Simulation summary

K3VO4 (potassium orthovanadate) in No. 121 by PBEsol → unit cell volume 317.1 Å³, number of formula units Z 2
ZnSnPbSe3 in No. 156 by r²SCAN → unit cell volume 194.4 Å³, number of atoms in the cell 6
Sc4AsPSe2 in No. 10 by HSE06 → unit cell volume 159.0 Å³, number of formula units Z 1
GeSc2SeTeS2 in No. 44 by PET-OMAD-S (machine-learned potential) → unit cell volume (Z = 2) 318.2 Å³, volume per atom 22.73 Å³
Al8Co4Rh3Ir in No. 123 by PBEsol → unit cell volume 197.0 Å³, number of atoms in the cell 16
GaAlCu6 in No. 25 by PET-OMAD-S (machine-learned potential) → unit cell volume 95.86 Å³, number of formula units Z 1
In4GeS3 in No. 59 by r²SCAN → unit cell volume 416.4 Å³, number of atoms in the cell 16
CeThO4 in Pmmn by r²SCAN → unit cell volume 168.5 Å³, number of formula units Z 2, volume per atom 14.04 Å³
TaSnSe4 in No. 12 by r2SCAN+rVV10 → unit cell volume (Z = 2) 300.5 Å³
tetragonal lanthanum dicarbide in No. 139 by r2SCAN+D4 → unit cell volume 101.7 Å³, number of formula units Z 2
PdBe2S3 in No. 115 by r²SCAN → unit cell volume 190.4 Å³, number of formula units Z 2, volume per atom 15.87 Å³
CaTa2O6 (calcium metatantalate) in No. 162 by r²SCAN → unit cell volume 119.6 Å³, number of formula units Z 1